Crystal	Space group	Functional	Remark	Result
SnMgO2	P4mm, tetragonal	r2SCAN+rVV10	-	unit cell volume 68.97 Å³; number of atoms in the cell 4
Ruddlesden-Popper Sr2HfO4	I4/mmm, tetragonal	r2SCAN+rVV10	-	unit cell volume 211.3 Å³; number of atoms in the cell 14
HfMgTi2As2	I4mm, tetragonal	PBEsol	-	unit cell volume 206.9 Å³; number of formula units Z 2; volume per atom 17.24 Å³
TeSe	P6_3mc, hexagonal	PET-OMAD-S (machine-learned potential)	-	unit cell volume (4 atoms) 166.6 Å³
Mg5Au5Sn7	R3m, rhombohedral	r²SCAN	-	unit cell volume (hexagonal axes, Z = 3) 1216 Å³
half-Heusler MgCuBi	F-43m, cubic	PBEsol	-	unit cell volume 254.3 Å³; number of atoms in the cell 12
Ta8In	I4/mmm, tetragonal	r²SCAN	-	unit cell volume 331.6 Å³; number of formula units Z 2
Cu3PSe4	P-43m	r²SCAN	-	unit cell volume (Z = 1) 164.1 Å³
Ba2C2Cl	C2/c, monoclinic	TM	-	unit cell volume (20 atoms) 516.0 Å³
CuSbSe	Pnma, orthorhombic	HISS	-	unit cell volume 299.3 Å³; number of atoms in the cell 12; volume per atom 24.94 Å³
In7GaSe8	R3m, rhombohedral	HSE06+D3	-	unit cell volume (hexagonal axes) 1414 Å³; number of formula units Z 3
Sr2LiAl7	P-4m2, tetragonal	MACE-MPA-0 (machine-learned potential)	-	unit cell volume 221.9 Å³; number of formula units Z 1
cubic BaTiO3	-	PBEsol	-	unit cell volume 63.15 Å³; number of formula units Z 1
MoW	P4/mmm, tetragonal	PET-OMat-S (machine-learned potential)	-	unit cell volume 32.70 Å³; number of formula units Z 1; volume per atom 16.35 Å³
Rh8Zn6Te	P4/mmm, tetragonal	r²SCAN	-	unit cell volume 214.0 Å³; number of formula units Z 1
Fe3TaO6	P1	r2SCAN+U	-	unit cell volume 110.2 Å³; number of formula units Z 1
In5BN6	P3m1, trigonal	r²SCAN	-	unit cell volume 170.0 Å³; number of atoms in the cell 12
WZrGe2	P-6m2, hexagonal	PET-OMAD-S (machine-learned potential)	doubtful: it relaxed to a cell whose proportions differ from the given one's by over 8%	unit cell volume (4 atoms) 69.73 Å³
Bi2Sb4Se2Te7	Cm, monoclinic	PBE+D3(BJ)	-	unit cell volume 932.0 Å³; number of formula units Z 2; volume per atom 31.07 Å³
In2BNAs2	Cm	LDA	-	unit cell volume 217.9 Å³; number of formula units Z 2
TaRhIr2	P4/mmm, tetragonal	PBEsol	-	unit cell volume (4 atoms) 58.07 Å³
Co2HfAl	Fm-3m	r²SCAN	-	unit cell volume (Z = 4) 219.2 Å³
WO(PO4)	Fddd, orthorhombic	r2SCAN+U	-	unit cell volume (112 atoms) 1408 Å³
Sr3La2Sn3	Cmcm, orthorhombic	r²SCAN	-	unit cell volume 1186 Å³; number of atoms in the cell 32
ZrTi5C4	P3m1, trigonal	r²SCAN	-	unit cell volume 128.6 Å³; number of formula units Z 1
Zr6GeSb2	P-6	r²SCAN	-	unit cell volume (Z = 1) 198.4 Å³; volume per atom 22.05 Å³
Fe14IrGe	Cmmm, orthorhombic	r²SCAN	-	unit cell volume (Z = 2) 388.2 Å³
Au3AgBi2In2	Pmmm	HSE06	-	unit cell volume (8 atoms) 179.1 Å³
LaNiGa2	Cmmm, orthorhombic	PBEsol	-	unit cell volume 306.9 Å³; number of atoms in the cell 16
Ca4MnS5	I-4	r2SCAN+rVV10	-	unit cell volume (20 atoms) 571.2 Å³
CuGaSeTe	R3m, rhombohedral	r2SCAN+D3(BJ)	-	unit cell volume (hexagonal axes, 24 atoms) 578.0 Å³
AgLaSn	P4/nmm, tetragonal	r²SCAN	-	unit cell volume (Z = 2) 163.9 Å³; volume per atom 27.32 Å³